tetragonal Mg-Pd-Cu compound MgPd2Cu (P4/mmm) was studied in r2SCAN, where its stiffness matrix element C11 equals 226 GPa, its stiffness matrix element C12 equals 61.4 GPa, its stiffness matrix element C13 equals 127 GPa, its stiffness matrix element C33 equals 143 GPa, its stiffness matrix element C44 equals 83.5 GPa and its stiffness matrix element C66 equals 33.7 GPa.
Within r2SCAN, monoclinic Y-Sc-Ag compound YScAg4 (C2/m) is found to have a stiffness matrix element C11 of 150 GPa, a stiffness matrix element C12 of 70.6 GPa, a stiffness matrix element C13 of 65.6 GPa, a stiffness matrix element C22 of 109 GPa, a stiffness matrix element C23 of 77.5 GPa and a stiffness matrix element C33 of 117 GPa.
triclinic Cu3AuS2 (copper gold sulfide) (P1) was studied in r2SCAN, where its stiffness matrix element C45 equals -13.9 GPa, its stiffness matrix element C46 equals -5.0 GPa and its stiffness matrix element C56 equals 4.6 GPa.
Within r²SCAN+U, MgV4O8 (C2) is found to have a stiffness matrix element C44 of 70.6 GPa, a stiffness matrix element C55 of 63.6 GPa, a stiffness matrix element C66 of 87.6 GPa, a stiffness matrix element C15 of -7.3 GPa, a stiffness matrix element C25 of -3.5 GPa and a stiffness matrix element C35 of -10.4 GPa.
C12H12Br3N2Sb (P-1) was studied in r²SCAN+rVV10, where its stiffness matrix element C44 equals 2.0 GPa, its stiffness matrix element C55 equals 2.7 GPa, its stiffness matrix element C66 equals 22.5 GPa, its stiffness matrix element C14 equals 0.4 GPa, its stiffness matrix element C15 equals 1.0 GPa and its stiffness matrix element C16 equals 21.0 GPa.
Within r2SCAN, Mn2VS4 (P-1) is found to have a stiffness matrix element C45 of -6.4 GPa, a stiffness matrix element C46 of 6.5 GPa and a stiffness matrix element C56 of 1.0 GPa.
Within r2SCAN, monoclinic Ti3Fe5P4 (titanium iron phosphide) (Pm) is found to have a stiffness matrix element C44 of 128 GPa, a stiffness matrix element C55 of 109 GPa, a stiffness matrix element C66 of 113 GPa, a stiffness matrix element C15 of 4.7 GPa, a stiffness matrix element C25 of 15.1 GPa and a stiffness matrix element C35 of -3.7 GPa.
Within r2SCAN, triclinic MoO6SeSr (P-1) is found to have a stiffness matrix element C24 of -1.0 GPa, a stiffness matrix element C25 of -3.8 GPa, a stiffness matrix element C26 of 2.9 GPa, a stiffness matrix element C34 of 3.5 GPa, a stiffness matrix element C35 of -12.1 GPa and a stiffness matrix element C36 of 0.4 GPa.
Within r2SCAN, monoclinic AgO7P2Pd (C2) is found to have a stiffness matrix element C11 of 186 GPa, a stiffness matrix element C12 of 72.8 GPa, a stiffness matrix element C13 of 87.2 GPa, a stiffness matrix element C22 of 197 GPa, a stiffness matrix element C23 of 113 GPa and a stiffness matrix element C33 of 148 GPa.
monoclinic TaVSi4 (tantalum vanadium silicide) (P2) was studied in r2SCAN, where its stiffness matrix element C46 equals -0.1 GPa.
Within r²SCAN+rVV10, orthorhombic InS3Sb (Pnma) is found to have a stiffness matrix element C44 of 21.1 GPa, a stiffness matrix element C55 of 14.5 GPa and a stiffness matrix element C66 of 30.1 GPa.
monoclinic AgMnTe2 (silver manganese telluride) (P21/m) was studied in r²SCAN+rVV10, where its stiffness matrix element C11 equals 65.1 GPa, its stiffness matrix element C12 equals 29.1 GPa, its stiffness matrix element C13 equals 31.3 GPa, its stiffness matrix element C22 equals 53.2 GPa, its stiffness matrix element C23 equals 36.9 GPa and its stiffness matrix element C33 equals 68.4 GPa.
Within r2SCAN, monoclinic Y-Zr-Ni compound YZrNi2 (P21/m) is found to have a stiffness matrix element C46 of -0.9 GPa.
Within r²SCAN+rVV10, monoclinic C13H24OS2 (P21) is found to have a stiffness matrix element C11 of 14.6 GPa, a stiffness matrix element C12 of 8.5 GPa, a stiffness matrix element C13 of 8.7 GPa, a stiffness matrix element C22 of 19.3 GPa, a stiffness matrix element C23 of 7.9 GPa and a stiffness matrix element C33 of 20.5 GPa.
Within r2SCAN, triclinic Ca-Ni-Ag compound Ca8Ni2Ag (P-1) is found to have a stiffness matrix element C11 of 34.1 GPa, a stiffness matrix element C12 of 16.5 GPa, a stiffness matrix element C13 of 18.0 GPa, a stiffness matrix element C22 of 44.6 GPa, a stiffness matrix element C23 of 16.4 GPa and a stiffness matrix element C33 of 46.8 GPa.
Within r²SCAN+rVV10, orthorhombic Y3InO (yttrium indium oxide) (Ama2) is found to have a stiffness matrix element C44 of 32.5 GPa, a stiffness matrix element C55 of 47.2 GPa and a stiffness matrix element C66 of 30.7 GPa.
tetragonal LaIr4Ge6 (lanthanum iridium germanide) (I-42m) was studied in r2SCAN, where its stiffness matrix element C11 equals 283 GPa, its stiffness matrix element C12 equals 89.1 GPa, its stiffness matrix element C13 equals 98.8 GPa, its stiffness matrix element C33 equals 318 GPa, its stiffness matrix element C44 equals 81.0 GPa and its stiffness matrix element C66 equals 24.2 GPa.
hexagonal Sc-Ni-In compound Sc3Ni2In4 (P-6) was studied in r2SCAN, where its stiffness matrix element C11 equals 164 GPa, its stiffness matrix element C12 equals 53.8 GPa, its stiffness matrix element C13 equals 67.1 GPa, its stiffness matrix element C33 equals 126 GPa and its stiffness matrix element C44 equals 74.9 GPa.
Within r²SCAN+rVV10, monoclinic Y6IrTe5 (yttrium iridium telluride) (C2/m) is found to have a stiffness matrix element C11 of 97.0 GPa, a stiffness matrix element C12 of 29.7 GPa, a stiffness matrix element C13 of 38.0 GPa, a stiffness matrix element C22 of 97.2 GPa, a stiffness matrix element C23 of 36.2 GPa and a stiffness matrix element C33 of 90.9 GPa.
tetragonal La-Au-Sn compound La2Au2Sn (P4/mbm) was studied in r2SCAN, where its stiffness matrix element C11 equals 98.3 GPa, its stiffness matrix element C12 equals 60.1 GPa, its stiffness matrix element C13 equals 61.9 GPa, its stiffness matrix element C33 equals 103 GPa, its stiffness matrix element C44 equals 29.4 GPa and its stiffness matrix element C66 equals 31.0 GPa.
Within r²SCAN+U, Sr2Ni(SeO3)2Cl2 (P21/c) is found to have a stiffness matrix element C44 of 33.1 GPa, a stiffness matrix element C55 of 29.6 GPa, a stiffness matrix element C66 of 39.1 GPa, a stiffness matrix element C15 of -9.9 GPa, a stiffness matrix element C25 of 7.1 GPa and a stiffness matrix element C35 of 0.2 GPa.
triclinic S2Se2VY (P-1) was studied in r²SCAN+rVV10, where its stiffness matrix element C24 equals 0.0 GPa, its stiffness matrix element C25 equals -1.5 GPa, its stiffness matrix element C26 equals -6.0 GPa, its stiffness matrix element C34 equals 1.1 GPa, its stiffness matrix element C35 equals 1.8 GPa and its stiffness matrix element C36 equals 0.3 GPa.
Within r2SCAN, YRuF6 (R-3) is found to have a stiffness matrix element C11 of 29.3 GPa, a stiffness matrix element C12 of -12.5 GPa, a stiffness matrix element C13 of 13.9 GPa, a stiffness matrix element C33 of 50.6 GPa, a stiffness matrix element C44 of 32.9 GPa and a stiffness matrix element C14 of -17.1 GPa.
orthorhombic BaAg4Se3 (barium silver selenide) (Cmcm) was studied in r2SCAN, where its stiffness matrix element C44 equals 8.7 GPa, its stiffness matrix element C55 equals 1.7 GPa and its stiffness matrix element C66 equals 11.4 GPa.
Within r²SCAN+rVV10, monoclinic La4PPtSe2 (P2/m) is found to have a stiffness matrix element C11 of 94.9 GPa, a stiffness matrix element C12 of 57.3 GPa, a stiffness matrix element C13 of 52.7 GPa, a stiffness matrix element C22 of 116 GPa, a stiffness matrix element C23 of 57.2 GPa and a stiffness matrix element C33 of 104 GPa.
Within r2SCAN, orthorhombic GeMg2O4 (Imma) is found to have a stiffness matrix element C44 of 121 GPa, a stiffness matrix element C55 of 112 GPa and a stiffness matrix element C66 of 48.2 GPa.
monoclinic Rb2UBr6 (rubidium uranium bromide) (P21/c) was studied in r²SCAN+U, where its stiffness matrix element C44 equals 5.5 GPa, its stiffness matrix element C55 equals 4.5 GPa, its stiffness matrix element C66 equals 3.1 GPa, its stiffness matrix element C15 equals 0.3 GPa, its stiffness matrix element C25 equals -1.3 GPa and its stiffness matrix element C35 equals -0.6 GPa.
Within r²SCAN+rVV10, monoclinic Rb2YBiSe4 (rubidium yttrium bismuth selenide) (P2/m) is found to have a stiffness matrix element C11 of 76.4 GPa, a stiffness matrix element C12 of 20.6 GPa, a stiffness matrix element C13 of 25.6 GPa, a stiffness matrix element C22 of 74.6 GPa, a stiffness matrix element C23 of 24.9 GPa and a stiffness matrix element C33 of 64.9 GPa.
monoclinic Y-Zn-Al compound Y2Zn3Al (Cm) was studied in r2SCAN, where its stiffness matrix element C44 equals 59.3 GPa, its stiffness matrix element C55 equals 36.9 GPa, its stiffness matrix element C66 equals 62.2 GPa, its stiffness matrix element C15 equals -3.6 GPa, its stiffness matrix element C25 equals 3.7 GPa and its stiffness matrix element C35 equals -3.7 GPa.
Within r2SCAN, tetragonal Pd-Ag-Au compound Pd4Ag4Au (I4/mmm) is found to have a stiffness matrix element C11 of 223 GPa, a stiffness matrix element C12 of 85.1 GPa, a stiffness matrix element C13 of 121 GPa, a stiffness matrix element C33 of 178 GPa, a stiffness matrix element C44 of 60.5 GPa and a stiffness matrix element C66 of 22.8 GPa.
tetragonal LaNi2GaGe (lanthanum nickel gallium germanide) (P4/nmm) was studied in r2SCAN, where its stiffness matrix element C11 equals 186 GPa, its stiffness matrix element C12 equals 60.0 GPa, its stiffness matrix element C13 equals 102 GPa, its stiffness matrix element C33 equals 147 GPa, its stiffness matrix element C44 equals 45.8 GPa and its stiffness matrix element C66 equals 19.4 GPa.
orthorhombic Y-Pb compound YPb2 (Cmcm) was studied in r2SCAN, where its stiffness matrix element C11 equals 95.1 GPa, its stiffness matrix element C12 equals 33.5 GPa, its stiffness matrix element C13 equals 53.3 GPa, its stiffness matrix element C22 equals 80.3 GPa, its stiffness matrix element C23 equals 34.2 GPa and its stiffness matrix element C33 equals 98.5 GPa.